Calculated properties

Within SCAN, YVO4 (yttrium orthovanadate) (space group I4_1/amd, tetragonal) is found to have a volume of the unit cell (Z = 4) of 317.3 Å³ and a volume per atom of 13.22 Å³.

TaCrN2 (space group P-6, hexagonal) was studied in MACE-MPA-0 (machine-learned potential), where its unit cell volume equals 119.4 Å³ and its number of formula units Z equals 3.

Bi2HgSe4 (space group Cmc2_1, orthorhombic) was studied in r²SCAN+rVV10, where its cell volume (Z = 4) equals 797.4 Å³.

Pd (palladium) (space group Fm-3m, cubic) was studied in AM05, where its unit cell volume (4 atoms) equals 57.88 Å³.

TiCrCN (space group P4/mmm, tetragonal) was studied in MACE-MPA-0 (machine-learned potential) (remark: not the ground state), where its conventional cell volume (Z = 1) equals 35.76 Å³ and its volume per atom equals 8.941 Å³.

Sr3NiO4 (space group I4/mmm, tetragonal) was studied in r²SCAN+rVV10, where its unit cell volume equals 233.3 Å³ and its number of atoms in the cell equals 16.

Within HSE06, CdGaAsO (space group R3m, rhombohedral) is found to have a volume of the unit cell (hexagonal axes) of 235.9 Å³ and a number of atoms in the cell of 12.

NaAgC2 (space group P4/mmm, tetragonal) was studied in r2SCAN, where its unit cell volume equals 74.08 Å³ and its number of atoms in the cell equals 4.

Within r2SCAN, NdScO3 (neodymium scandate) (space group Cmcm, orthorhombic) is found to have a cell volume V of 254.6 Å³ and a number of formula units Z of 4.

scheelite-type barium molybdate was studied in r²SCAN+rVV10, where its unit cell volume equals 395.0 Å³, its number of atoms in the cell equals 24 and its volume per atom equals 16.46 Å³.

CoAl (cobalt aluminide) (space group R-3m, rhombohedral) was studied in PBE, where its volume of the unit cell (hexagonal axes) equals 69.51 Å³ and its number of atoms in the cell equals 6.

Ni3Sn2Sb2 (space group C2/m) was studied in MACE-MPA-0 (machine-learned potential), where its cell volume V equals 261.5 Å³ and its number of formula units Z equals 2.

La3SnO (space group Imm2) was studied in PBEsol, where its conventional cell volume (Z = 2) equals 269.1 Å³.

Ba3In2Se6 (space group I4/mmm, tetragonal) was studied in MACE-MPA-0 (machine-learned potential), where its unit-cell volume equals 727.5 Å³, its number of formula units Z equals 2 and its volume per atom equals 33.07 Å³.

Fe2Pd3Ni3 (space group Pmmm) was studied in PBEsol, where its unit cell volume (8 atoms) equals 98.85 Å³ and its volume per atom equals 12.36 Å³.

Cs2CdSnO4 (space group I-4, tetragonal) was studied in r2SCAN, where its cell volume V equals 338.9 Å³ and its number of formula units Z equals 2.

Mo2CAs (space group Pmm2, orthorhombic) was studied in r2SCAN, where its unit cell volume (12 atoms) equals 159.5 Å³.

Within PET-OMat-S (machine-learned potential), Hg2MgZn3S6 (space group Cm, monoclinic) is found to have a cell volume (24 atoms) of 548.0 Å³.

Within r²SCAN+rVV10, BNO4 (space group P21) is found to have a unit cell volume of 448.2 Å³ and a number of atoms in the cell of 36.

Within r2SCAN, Zr2WN4 (space group Pmmn, orthorhombic) is found to have a conventional cell volume (Z = 6) of 520.0 Å³ and a volume per atom of 12.38 Å³.

Within HSE06, osbornite (titanium nitride) is found to have a volume of the conventional unit cell of 74.24 Å³, a number of formula units Z of 4 and a volume per atom of 9.280 Å³.

Within PBEsol, Ag2Bi2ZrO4Se2 (space group I4/mmm, tetragonal) is found to have a volume of the unit cell (Z = 2) of 356.6 Å³ and a volume per atom of 16.21 Å³.

Within SevenNet-0 (machine-learned potential), BiRuO3 (space group R3c, rhombohedral) (remark: doubtful: it relaxed to a cell whose proportions differ from the given one's by over 8%) is found to have a volume of the unit cell (hexagonal axes) of 392.5 Å³, a number of atoms in the cell of 30 and a volume per atom of 13.08 Å³.

Within r2SCAN, CdSb2Se4 (space group C2/m, monoclinic) is found to have a unit-cell volume of 796.9 Å³, a number of formula units Z of 4 and a volume per atom of 28.46 Å³.

Within r2SCAN, ThMgCo4 (space group F-43m) is found to have a volume of the unit cell (Z = 4) of 357.6 Å³ and a volume per atom of 14.90 Å³.

Within LDA, HfTaB4 (space group P6/mmm, hexagonal) is found to have a conventional cell volume of 54.69 Å³ and a number of atoms in the cell of 6.

Within PBE, Mg2SnP2 (space group P-4m2, tetragonal) is found to have a cell volume V (Z = 1) of 107.1 Å³.

NaMoN2 (space group P63/mmc) was studied in PBE, where its unit-cell volume (Z = 2) equals 89.20 Å³.

Fe5CuO8 (space group R-3m, rhombohedral) was studied in PET-OMat-S (machine-learned potential) (remark: not the ground state), where its volume of the unit cell (hexagonal axes) equals 465.4 Å³ and its number of formula units Z equals 3.

Hf6PtSn (space group R-3, rhombohedral) was studied in r2SCAN, where its conventional cell volume (hexagonal axes, Z = 3) equals 489.3 Å³.

Within r2SCAN, In3Ga2AsSb4 (space group Imm2) is found to have a volume of the conventional unit cell of 625.7 Å³ and a number of formula units Z of 2.

TiGa2Al (space group P4/mmm) was studied in r2SCAN, where its conventional cell volume equals 61.12 Å³ and its number of formula units Z equals 1.